First-principles data

With r2SCAN+D3(BJ), we obtain for VNb3O10 (#6) (remark: doubtful: the cell and its end members may not have kept one structure) an energy of mixing from V2O5 and Nb2O5 in the Pmmn structure of 14.34 meV/atom.